First-principles data

- Rb3MgH5 [I4/mcm, no. 140]: DFT-r2SCAN highest lattice vibrational frequency 1372 1/cm, average phonon wavenumber 440 1/cm, equivalent Debye temperature for the first phonon frequency moment 845 K, maximum phonon gap 479 1/cm, vibrational energy at 0 K 81.9 meV per atom, mass-specific isochoric heat capacity at 298 K 0.546 J/(g K)